Calculated properties

r2SCAN meta-GGA gives Au2TiSi (space group Pmmn) a cell volume V (80 atoms) of 1301 Å³ and a volume per atom of 16.26 Å³.

r2SCAN+rVV10 gives corundum-type In2O3 (space group R-3c) a cell volume V (hexagonal axes) of 381.8 Å³ and a number of formula units Z of 6.

DFT (PBE) predicts that ZnCd3Te4 (space group P-43m) has a cell volume V of 279.6 Å³ and a number of formula units Z of 1.

r2SCAN+rVV10 predicts that BaRuC (space group P42/mmc) has a cell volume V (6 atoms) of 132.0 Å³ and a volume per atom of 22.00 Å³.

DFT (PBEsol) predicts that Hf2SnGeO8 (space group I-4m2) has a cell volume V (24 atoms) of 292.7 Å³.

r2SCAN meta-GGA predicts that Ba4Sr3MgGe4 (space group Pm) has a cell volume V (12 atoms) of 413.9 Å³ and a volume per atom of 34.49 Å³.

DFT (PBEsol) gives TaRuCoAl (space group Pmmm) a cell volume V (Z = 1) of 54.58 Å³ and a volume per atom of 13.64 Å³.

DFT (PBE) gives TaHg3 (space group Pm-3m) a cell volume V of 81.46 Å³ and a number of formula units Z of 1.

MACE-MPA-0+D3(BJ) (machine-learned potential) predicts that Pb2Lu2ZnW2O12 (space group R-3) has a cell volume V (hexagonal axes) of 721.1 Å³ and a number of atoms in the cell of 57.

revPBE predicts that hexagonal-diamond Ge has a cell volume V of 97.60 Å³ and a number of atoms in the cell of 4.

vdW-DF3-opt1 predicts that WGaCl6 (space group F-43m) has a cell volume V (32 atoms) of 841.4 Å³ and a volume per atom of 26.30 Å³.

MACE-MPA-0 (machine-learned potential) gives LaYTaNbO8 (space group P2) a cell volume V of 160.9 Å³ and a number of atoms in the cell of 12.

PET-MAD-S 1.6 (machine-learned potential) gives Na6NP (space group P-6m2) a cell volume V (8 atoms) of 157.1 Å³ and a volume per atom of 19.64 Å³.

MACE-MPA-0 (machine-learned potential) gives KAlSe2 (space group I4/mcm) a cell volume V of 434.0 Å³ and a number of formula units Z of 4.

r2SCAN+D4 gives Al2Te3 (space group C2/m) a cell volume V (Z = 4) of 676.4 Å³ and a volume per atom of 33.82 Å³.

HSE06 hybrid DFT gives MgBe15Ge16P32 (space group P-4) a cell volume V of 1130 Å³, a number of formula units Z of 1 and a volume per atom of 17.66 Å³.